Calculated properties

NaBeSb in P6₃/mmc, hole transport
functional: HSE06+SOC
maximum power factor divided by relaxation time at 600 K with a Seebeck coefficient magnitude of at least 100 μV/K: 16 ×10¹⁰ W/(m K² s)

scheelite LaNbO₄, hole transport
functional: r²SCAN+SOC
peak thermoelectric power factor per relaxation time at 300 K: 27 ×10¹⁰ W/(m K² s)
peak thermoelectric power factor per relaxation time at 600 K: 31 ×10¹⁰ W/(m K² s)
peak thermoelectric power factor per relaxation time at 900 K: 31 ×10¹⁰ W/(m K² s)

K₃(B₁₂H₁₂)I in R3̄m, electron carriers
functional: HSE06+SOC
peak thermoelectric power factor per relaxation time at 300 K: 2.7 ×10¹⁰ W/(m K² s)
peak thermoelectric power factor per relaxation time at 600 K: 7.5 ×10¹⁰ W/(m K² s)
peak thermoelectric power factor per relaxation time at 900 K: 13 ×10¹⁰ W/(m K² s)

ordered Cd₀.₅Zn₀.₅Te in R3m, hole transport
functional: r²SCAN+SOC
maximum power factor divided by relaxation time at 300 K with a Seebeck coefficient magnitude of at least 100 μV/K: 4.9 ×10¹⁰ W/(m K² s)

CaAl2Si2-type BaMg₂As₂, hole transport
functional: HSE06+SOC
peak thermoelectric power factor per relaxation time at 300 K: 7.2 ×10¹⁰ W/(m K² s)
peak thermoelectric power factor per relaxation time at 600 K: 28 ×10¹⁰ W/(m K² s)
peak thermoelectric power factor per relaxation time at 900 K: 56 ×10¹⁰ W/(m K² s)

Sc₂S₃ in Fddd, hole transport
functional: HSE06+SOC
peak thermoelectric power factor per relaxation time at 300 K: 7.7 ×10¹⁰ W/(m K² s)
peak thermoelectric power factor per relaxation time at 600 K: 22 ×10¹⁰ W/(m K² s)
peak thermoelectric power factor per relaxation time at 900 K: 36 ×10¹⁰ W/(m K² s)

SrSe2O5 in P-1, holes
functional: r²SCAN+SOC
remark: The holes are so heavy that they may hop rather than move in bands, which the calculation assumes
peak thermoelectric power factor per relaxation time at 300 K: 3.8 ×10¹⁰ W/(m K² s)
peak thermoelectric power factor per relaxation time at 600 K: 4.5 ×10¹⁰ W/(m K² s)
peak thermoelectric power factor per relaxation time at 900 K: 4.4 ×10¹⁰ W/(m K² s)

Ca₄BiSbO in I4mm, electron carriers
functional: HSE06+SOC
maximum power factor divided by relaxation time at 300 K with a Seebeck coefficient magnitude of at least 100 μV/K: 2.7 ×10¹⁰ W/(m K² s)
maximum power factor divided by relaxation time at 600 K with a Seebeck coefficient magnitude of at least 100 μV/K: 7.5 ×10¹⁰ W/(m K² s)
maximum power factor divided by relaxation time at 900 K with a Seebeck coefficient magnitude of at least 100 μV/K: 26 ×10¹⁰ W/(m K² s)

AgMgInF₆ in P4₂nm, electron carriers
functional: r²SCAN+SOC
peak thermoelectric power factor per relaxation time at 300 K: 3.0 ×10¹⁰ W/(m K² s)
peak thermoelectric power factor per relaxation time at 600 K: 8.5 ×10¹⁰ W/(m K² s)
peak thermoelectric power factor per relaxation time at 900 K: 16 ×10¹⁰ W/(m K² s)

SrIr₂P₂ in P3₂21, electron carriers
functional: HSE06+SOC
peak thermoelectric power factor per relaxation time at 300 K: 15 ×10¹⁰ W/(m K² s)
peak thermoelectric power factor per relaxation time at 600 K: 37 ×10¹⁰ W/(m K² s)
peak thermoelectric power factor per relaxation time at 900 K: 52 ×10¹⁰ W/(m K² s)

Ba₃AsN in C2/m, hole transport
functional: r²SCAN+SOC
maximum power factor divided by relaxation time at 300 K with a Seebeck coefficient magnitude of at least 100 μV/K: 2.4 ×10¹⁰ W/(m K² s)
maximum power factor divided by relaxation time at 600 K with a Seebeck coefficient magnitude of at least 100 μV/K: 18 ×10¹⁰ W/(m K² s)

CaTe2 in I4/mcm, electrons
functional: HSE06+SOC
peak thermoelectric power factor per relaxation time at 300 K: 64 ×10¹⁰ W/(m K² s)
peak thermoelectric power factor per relaxation time at 600 K: 150 ×10¹⁰ W/(m K² s)
peak thermoelectric power factor per relaxation time at 900 K: 200 ×10¹⁰ W/(m K² s)

TiGeO₃ in I4/m, electron carriers
functional: HSE06+SOC
peak thermoelectric power factor per relaxation time at 300 K: 5.3 ×10¹⁰ W/(m K² s)
peak thermoelectric power factor per relaxation time at 600 K: 12 ×10¹⁰ W/(m K² s)
peak thermoelectric power factor per relaxation time at 900 K: 17 ×10¹⁰ W/(m K² s)

C₈H₁₀K₄O₁₃ in C2, electron carriers
functional: HSE06+SOC
remark: The electrons are so heavy that they may hop rather than move in bands, which the calculation assumes
peak thermoelectric power factor per relaxation time at 300 K: 4.2 ×10¹⁰ W/(m K² s)
peak thermoelectric power factor per relaxation time at 600 K: 4.6 ×10¹⁰ W/(m K² s)
peak thermoelectric power factor per relaxation time at 900 K: 4.4 ×10¹⁰ W/(m K² s)

LiYbSb in Pnma, electron carriers
functional: r²SCAN+SOC
remark: The undoped crystal's own electrons and holes change the coefficient by 10 μV/K or more up to 10²¹ per cm³ at 300 K, up to 10²¹ at 600 K and up to 10²¹ at 900 K, and the second set's often at heavier doping and lower temperature too. Those values hang on the overlap, and on giving electrons and holes the same relaxation time. r2SCAN can close a real gap
peak thermoelectric power factor per relaxation time at 300 K: 19 ×10¹⁰ W/(m K² s)
peak thermoelectric power factor per relaxation time at 600 K: 39 ×10¹⁰ W/(m K² s)
peak thermoelectric power factor per relaxation time at 900 K: 48 ×10¹⁰ W/(m K² s)

GeSi₂S₆ in C2/c, electron carriers
functional: r²SCAN+SOC
peak thermoelectric power factor per relaxation time at 300 K: 11 ×10¹⁰ W/(m K² s)
peak thermoelectric power factor per relaxation time at 600 K: 23 ×10¹⁰ W/(m K² s)
peak thermoelectric power factor per relaxation time at 900 K: 29 ×10¹⁰ W/(m K² s)

CdBeS₂ in Pmc2₁, electron carriers
functional: HSE06+SOC
peak thermoelectric power factor per relaxation time at 300 K: 2.1 ×10¹⁰ W/(m K² s)
peak thermoelectric power factor per relaxation time at 600 K: 5.6 ×10¹⁰ W/(m K² s)
peak thermoelectric power factor per relaxation time at 900 K: 9.8 ×10¹⁰ W/(m K² s)

SrMgP₂O₇ in P2₁/c, hole transport
functional: r²SCAN+SOC
remark: The holes are so heavy that they may hop rather than move in bands, which the calculation assumes
peak thermoelectric power factor per relaxation time at 300 K: 8.3 ×10¹⁰ W/(m K² s)

Nd₄Cu₂O₇ in C2/m, electron carriers
functional: HSE06
maximum power factor divided by relaxation time at 300 K with a Seebeck coefficient magnitude of at least 100 μV/K: 3.0 ×10¹⁰ W/(m K² s)
maximum power factor divided by relaxation time at 600 K with a Seebeck coefficient magnitude of at least 100 μV/K: 23 ×10¹⁰ W/(m K² s)

Ba₃Co(CN)₃ in P6₃/m, hole transport
functional: r²SCAN+SOC
remark: The undoped crystal's own electrons and holes change the coefficient by 10 μV/K or more up to 10¹⁸ per cm³ at 600 K and up to 10¹⁹ at 900 K, and the second set's often at heavier doping and lower temperature too. Those values hang on the gap, and on giving electrons and holes the same relaxation time. r2SCAN usually makes a gap too narrow. HSE06 gives these bands a gap of 1.18 eV
peak thermoelectric power factor per relaxation time at 300 K: 18 ×10¹⁰ W/(m K² s)
peak thermoelectric power factor per relaxation time at 600 K: 28 ×10¹⁰ W/(m K² s)
peak thermoelectric power factor per relaxation time at 900 K: 32 ×10¹⁰ W/(m K² s)

C16H14CdN6S4 in P-1, electrons
functional: HSE06+SOC
remark: The electrons are so heavy that they may hop rather than move in bands, which the calculation assumes
peak thermoelectric power factor per relaxation time at 300 K: 3.6 ×10¹⁰ W/(m K² s)
peak thermoelectric power factor per relaxation time at 600 K: 2.3 ×10¹⁰ W/(m K² s)
peak thermoelectric power factor per relaxation time at 900 K: 1.7 ×10¹⁰ W/(m K² s)

rhombohedral LaAlO₃, hole transport
functional: r²SCAN+SOC
peak thermoelectric power factor per relaxation time at 300 K: 38 ×10¹⁰ W/(m K² s)
peak thermoelectric power factor per relaxation time at 600 K: 69 ×10¹⁰ W/(m K² s)
peak thermoelectric power factor per relaxation time at 900 K: 85 ×10¹⁰ W/(m K² s)

chalcopyrite ZnSnP₂ in I4̄2d, hole transport
functional: HSE06+SOC
maximum power factor divided by relaxation time at 300 K with a Seebeck coefficient magnitude of at least 100 μV/K: 13 ×10¹⁰ W/(m K² s)

IrAs₃ in Im3̄, hole transport
functional: r²SCAN+SOC
remark: The undoped crystal's own electrons and holes change the coefficient by 10 μV/K or more up to 10¹⁸ per cm³ at 600 K and up to 10¹⁸ at 900 K, and the second set's often at heavier doping and lower temperature too. Those values hang on the gap, and on giving electrons and holes the same relaxation time. r2SCAN usually makes a gap too narrow. HSE06 gives these bands a gap of 0.78 eV
peak thermoelectric power factor per relaxation time at 300 K: 0.96 ×10¹⁰ W/(m K² s)
peak thermoelectric power factor per relaxation time at 600 K: 2.8 ×10¹⁰ W/(m K² s)
peak thermoelectric power factor per relaxation time at 900 K: 5.5 ×10¹⁰ W/(m K² s)

Ca3Sn2O7 in Cmc21, electrons
functional: HSE06+SOC
peak thermoelectric power factor per relaxation time at 300 K: 2.7 ×10¹⁰ W/(m K² s)
peak thermoelectric power factor per relaxation time at 600 K: 7.5 ×10¹⁰ W/(m K² s)
peak thermoelectric power factor per relaxation time at 900 K: 13 ×10¹⁰ W/(m K² s)

Nb₂Rh₂GaSb in I4̄2d, hole transport
functional: r²SCAN+SOC
remark: The undoped crystal's own electrons and holes change the coefficient by 10 μV/K or more up to 10¹⁸ per cm³ at 600 K and up to 10¹⁹ at 900 K, and the second set's often at heavier doping and lower temperature too. Those values, of which some even have their sign reversed, hang on the gap, and on giving electrons and holes the same relaxation time. HSE06 gives these bands a gap of 0.91 eV
maximum power factor divided by relaxation time at 300 K with a Seebeck coefficient magnitude of at least 100 μV/K: 6.8 ×10¹⁰ W/(m K² s)

Er₂NiAs₂ in P6₃/mmc, electron carriers
functional: r²SCAN+SOC
remark: The undoped crystal's own electrons and holes change the coefficient by 10 μV/K or more up to 10²¹ per cm³ at 300 K, up to 10²¹ at 600 K and up to 10²¹ at 900 K, and the second set's often at heavier doping and lower temperature too. Those values hang on the overlap, and on giving electrons and holes the same relaxation time. r2SCAN can close a real gap. In the DFT code and without spin-orbit coupling, HSE06 gives these bands no gap
peak thermoelectric power factor per relaxation time at 300 K: 3.5 ×10¹⁰ W/(m K² s)
peak thermoelectric power factor per relaxation time at 600 K: 8.8 ×10¹⁰ W/(m K² s)
peak thermoelectric power factor per relaxation time at 900 K: 13 ×10¹⁰ W/(m K² s)

rock-salt MgS in Fm-3m, electrons
functional: HSE06+SOC
peak thermoelectric power factor per relaxation time at 300 K: 7.5 ×10¹⁰ W/(m K² s)
peak thermoelectric power factor per relaxation time at 600 K: 21 ×10¹⁰ W/(m K² s)
peak thermoelectric power factor per relaxation time at 900 K: 38 ×10¹⁰ W/(m K² s)

CaGa₂O₄ in Pna2₁, hole transport
functional: HSE06+SOC
remark: The holes are so heavy that they may hop rather than move in bands, which the calculation assumes
peak thermoelectric power factor per relaxation time at 300 K: 6.0 ×10¹⁰ W/(m K² s)
peak thermoelectric power factor per relaxation time at 600 K: 6.1 ×10¹⁰ W/(m K² s)
peak thermoelectric power factor per relaxation time at 900 K: 5.9 ×10¹⁰ W/(m K² s)

ordered BeSiAs₁.₅P₀.₅ in C2, hole transport
functional: HSE06+SOC
peak thermoelectric power factor per relaxation time at 300 K: 10 ×10¹⁰ W/(m K² s)
peak thermoelectric power factor per relaxation time at 600 K: 35 ×10¹⁰ W/(m K² s)
peak thermoelectric power factor per relaxation time at 900 K: 68 ×10¹⁰ W/(m K² s)

NaMgAs in P4/nmm, electron carriers
functional: r²SCAN+SOC
maximum power factor divided by relaxation time at 300 K with a Seebeck coefficient magnitude of at least 100 μV/K: 1.7 ×10¹⁰ W/(m K² s)
maximum power factor divided by relaxation time at 600 K with a Seebeck coefficient magnitude of at least 100 μV/K: 5.3 ×10¹⁰ W/(m K² s)

Al2(CN2)3 in R-3c, holes
functional: r²SCAN+SOC
peak thermoelectric power factor per relaxation time at 300 K: 26 ×10¹⁰ W/(m K² s)
peak thermoelectric power factor per relaxation time at 600 K: 54 ×10¹⁰ W/(m K² s)
peak thermoelectric power factor per relaxation time at 900 K: 67 ×10¹⁰ W/(m K² s)